Simulation summary

CdZn3S4 in R3m by r2SCAN meta-GGA → lowest zone-center optical phonon frequency (negative if imaginary) 41.48 cm-1, κ_l,avg (300 K) 10.38 W m⁻¹ K⁻¹, phonon thermal conductivity perpendicular to the c-axis at 300 K 11.79 W m⁻¹ K⁻¹, orientation-averaged phonon thermal conductivity at 300 K for isotopically pure material 10.92 W m⁻¹ K⁻¹
Mg3La3AuIn2 in P-62m by PET-OMat-S (machine-learned potential) → lowest zone-center optical phonon frequency (negative if imaginary) 54.39 cm-1
MgCd2Zn2S5 in Imm2 by HSEsol → lowest zone-center optical phonon frequency (negative if imaginary) 46.08 cm-1
ordered InP0.25Sb0.75 in R3m, (0001)-plane biaxial strain: -4.5% by DFT (PBEsol) → lowest zone-center optical phonon frequency (negative if imaginary) 25.37 cm-1
Cu3AuSn2 in P-3m1 by DFT (PBEsol) → lowest zone-center optical phonon frequency (negative if imaginary) 30.13 cm-1
CaScZn4 in Pmmm, (001)-plane biaxial strain: +2%, cell clamped out of plane by HSE06 hybrid DFT → lowest zone-center optical phonon frequency (negative if imaginary) 79.55 cm-1
CsRbAgSb in P21/m by r2SCAN meta-GGA → lowest zone-center optical phonon frequency (negative if imaginary) 35.07 cm-1, average high-frequency dielectric constant 6.078, n_avg (long-wavelength limit, mean over directions) 2.465
pyrochlore-type scandium disilicate, (111)-plane biaxial strain: -2% by DFT (PBEsol) → lowest zone-center optical phonon frequency (negative if imaginary) -44.53 cm-1, average high-frequency dielectric constant 4.434, n_avg (long-wavelength limit, mean over directions) 2.106, linear birefringence (e-ray index minus o-ray index) 0.006; vs expt.: unstrained Sc2Si2O7 (C2/m): refractive index 1.754 (at 589 nm, least principal value)
InZrCu4 in F-43m by PET-OMat-S (machine-learned potential) → lowest zone-center optical phonon frequency (negative if imaginary) 93.25 cm-1
Ca3Ag2 in Immm by DFT (PBEsol) → lowest zone-center optical phonon frequency (negative if imaginary) 54.85 cm-1
YAgO in P4/nmm by DFT (PBEsol) → lowest zone-center optical phonon frequency (negative if imaginary) 48.30 cm-1
zinc gallium selenide in P-42m by DFT (PBEsol) → lowest zone-center optical phonon frequency (negative if imaginary) 72.70 cm-1, κ_l,avg (300 K) 8.836 W m⁻¹ K⁻¹, phonon thermal conductivity perpendicular to the c-axis at 300 K 9.696 W m⁻¹ K⁻¹, c-axis component of the lattice thermal conductivity tensor at 300 K 7.116 W m⁻¹ K⁻¹, orientation-averaged phonon thermal conductivity at 300 K for isotopically pure material 9.196 W m⁻¹ K⁻¹
Pt2CuAl in P4/mmm by DFT (PBEsol) → lowest zone-center optical phonon frequency (negative if imaginary) 98.25 cm-1
Sr3VPO8 in R3m, 5 GPa by HSE06 hybrid DFT → lowest zone-center optical phonon frequency (negative if imaginary) -55.39 cm-1
ZnPb2Br5Cl in Cm by DFT (PBEsol) → lowest zone-center optical phonon frequency (negative if imaginary) 30.72 cm-1, average high-frequency dielectric constant 4.926, n_avg (long-wavelength limit, mean over directions) 2.219
Ti3Zn2Al in P4/mmm by r2SCAN meta-GGA → lowest zone-center optical phonon frequency (negative if imaginary) 113.8 cm-1
Cd3In3Bi3SeS2 in Cm by r2SCAN meta-GGA → lowest zone-center optical phonon frequency (negative if imaginary) 28.88 cm-1
hcp nickel in P63/mmc, +1.5% shear deformation between [1-100] and [11-20] by HSE06 hybrid DFT (remark: doubtful: the cell isn't fully relaxed) → lowest zone-center optical phonon frequency (negative if imaginary) -70.71 cm-1
WTiS2Se2 in R3m by r2SCAN+rVV10 → lowest zone-center optical phonon frequency (negative if imaginary) 24.48 cm-1
Ga4NPAs2 in Amm2 by DFT (PBEsol) → lowest zone-center optical phonon frequency (negative if imaginary) 63.80 cm-1
potassium niobate in Amm2 by DFT (PBEsol) → lowest zone-center optical phonon frequency (negative if imaginary) -47.18 cm-1, average high-frequency dielectric constant 5.550, n_avg (long-wavelength limit, mean over directions) 2.356; vs expt.: electronic permittivity 4.5 (single crystal, at 1060 nm, square of refractive index at 1.06 um), refractive index 2.21 (single crystal)
Y2Ir2Ga in Immm by r2SCAN meta-GGA → lowest zone-center optical phonon frequency (negative if imaginary) 83.01 cm-1
TiSiC2 in R3m by DFT (PBEsol) → lowest zone-center optical phonon frequency (negative if imaginary) 63.67 cm-1
LaScCu2 in P4/mmm, on the lattice of LaScZn2 by r2SCAN meta-GGA → lowest zone-center optical phonon frequency (negative if imaginary) 59.27 cm-1